DFT results

Q: What does SevenNet-l3i5+D3(BJ) (machine-learned potential) give for hexagonal H2CdO2?
A: The unit-cell volume (5 atoms) is 50.22 Å³.

Q: What does DFT-LDA give for B19 TiPt?
A: The conventional cell volume is 59.06 Å³ and the number of atoms in the cell is 4.

Q: What does GGA-PBEsol give for STO [P21/m, monoclinic]?
A: The volume of the conventional unit cell (Z = 2) is 161.9 Å³.

Q: What does r2SCAN meta-GGA give for Ga3AlSb4 [P3m1, trigonal]?
A: The conventional cell volume (8 atoms) is 232.4 Å³.

Task: estimate the GGA-PBEsol result for Sr2MgNSb [P4/mmm, tetragonal].
Answer: volume of the conventional unit cell (Z = 1) 118.0 Å³

Q: What does SevenNet-0 (machine-learned potential) give for Na2TaSbO6 [R-3]?
A: The unit cell volume (hexagonal axes) is 361.1 Å³ and the number of atoms in the cell is 30.

Task: estimate the r2SCAN meta-GGA result for Ca2PdAl3 [P63/mmc].
Answer: unit cell volume 241.0 Å³, number of atoms in the cell 12 and volume per atom 20.08 Å³

Task: estimate the MACE-MPA-0 (machine-learned potential) result for Na4IrO4 [I4/m, tetragonal].
Answer: unit cell volume 249.6 Å³ and number of formula units Z 2

Q: What does r2SCAN meta-GGA give for Sr2CaS3 [P-3m1, trigonal]?
A: The volume of the unit cell (6 atoms) is 156.3 Å³.

Q: What does GGA-PBE give for InScN2 [P3m1, trigonal]?
A: The conventional cell volume (4 atoms) is 60.73 Å³.

Q: What does r2SCAN meta-GGA give for GdSn2 [Cmcm]?
A: The unit-cell volume is 321.6 Å³, the number of atoms in the cell is 12 and the volume per atom is 26.80 Å³.

Q: What does DFT-LDA give for Sn4S5Se3 [R3m, rhombohedral]?
A: The cell volume (hexagonal axes) is 854.1 Å³ and the number of formula units Z is 3.